Rh6In5Ga (space group Cmmm)
functional: r2SCAN
electrons per atom (filled shells, Rh 4d): 8.5
band centre from the Fermi level (filled shells, Rh 4d): -2.71 eV
electrons per atom (filled shells, In 5s): 0.9
band centre from the Fermi level (filled shells, In 5s): -7.23 eV
electrons per atom (filled shells, In 5p): 2.0
band centre from the Fermi level (filled shells, In 5p): -4.43 eV

Pa2InNa3Te6 (space group C2/m)
functional: r2SCAN+rVV10
electrons per atom (filled shells, Te 5s): 1.7
band centre from the valence band top (filled shells, Te 5s): -11.17 eV
electrons per atom (filled shells, Te 5p): 4.5
band centre from the valence band top (filled shells, Te 5p): -2.77 eV

ZnNi2Ge2 (space group P-3m1)
functional: r2SCAN
electrons per atom (filled shells, Ge 4p): 3.1
band centre from the Fermi level (filled shells, Ge 4p): -4.67 eV

HfY2Rb3S6 (space group C2/m)
functional: r2SCAN+rVV10
electrons per atom (filled shells, Rb 4p): 6.0
band centre from the Fermi level (filled shells, Rb 4p): -12.97 eV
electrons per atom (filled shells, Y 4d): 1.9
electrons per atom (filled shells, Hf 5d): 2.6
electrons per atom (filled shells, S 3p): 4.9
band centre from the Fermi level (filled shells, S 3p): -4.42 eV

ZnZr6N4 (space group Cmcm)
functional: r2SCAN
electrons per atom (filled shells, Zn 3d): 9.9
band centre from the Fermi level (filled shells, Zn 3d): -7.52 eV
electrons per atom (filled shells, Zr 4d): 2.8
band centre from the Fermi level (filled shells, Zr 4d): -3.08 eV
electrons per atom (filled shells, N 2p): 4.1
band centre from the Fermi level (filled shells, N 2p): -5.21 eV

C17H12Cl2FeO (space group P-1)
functional: r2SCAN+rVV10
electrons per atom (filled shells, O 2p): 4.6
band centre from the valence band top (filled shells, O 2p): -3.91 eV
electrons per atom (filled shells, Cl 3p): 5.0
band centre from the valence band top (filled shells, Cl 3p): -4.21 eV

TiHfSb (space group P4/nmm)
functional: r2SCAN
electrons per atom (filled shells, Hf 5d): 3.3
band centre from the Fermi level (filled shells, Hf 5d): -2.41 eV
electrons per atom (filled shells, Ti 3d): 3.1
band centre from the Fermi level (filled shells, Ti 3d): -1.36 eV
electrons per atom (filled shells, Sb 5s): 1.4
band centre from the Fermi level (filled shells, Sb 5s): -10.79 eV

PdLa2Ge3 (space group Imm2)
functional: r2SCAN
electrons per atom (filled shells, Ge 4s): 1.3
band centre from the Fermi level (filled shells, Ge 4s): -8.85 eV
electrons per atom (filled shells, Ge 4p): 2.8
band centre from the Fermi level (filled shells, Ge 4p): -2.90 eV

Ni9Cr2Nb (space group P4/mmm)
functional: r2SCAN
electrons per atom (filled shells, Nb 4d): 4.4
band centre from the Fermi level (filled shells, Nb 4d): -3.71 eV
electrons per atom (filled shells, Cr 3d): 5.1
band centre from the Fermi level (filled shells, Cr 3d): -2.30 eV
electrons per atom (filled shells, Ni 3d): 8.8
band centre from the Fermi level (filled shells, Ni 3d): -2.22 eV

Li8SbS6 (space group R-3)
functional: r2SCAN
electrons per atom (filled shells, Sb 5s): 1.7
band centre from the valence band top (filled shells, Sb 5s): -8.91 eV
electrons per atom (filled shells, Sb 5p): 2.3
electrons per atom (filled shells, S 3p): 5.2
band centre from the valence band top (filled shells, S 3p): -2.29 eV

CaPdAg4 (space group F-43m)
functional: r2SCAN
electrons per atom (filled shells, Pd 4d): 9.7
band centre from the Fermi level (filled shells, Pd 4d): -1.86 eV
electrons per atom (filled shells, Ag 4d): 9.9
band centre from the Fermi level (filled shells, Ag 4d): -4.97 eV

SrHo2O4 (space group Pnma)
functional: r2SCAN
electrons per atom (filled shells, Ho 5d): 1.3
band centre from the valence band top (filled shells, Ho 5d): -2.06 eV
electrons per atom (filled shells, O 2p): 5.0
band centre from the valence band top (filled shells, O 2p): -1.44 eV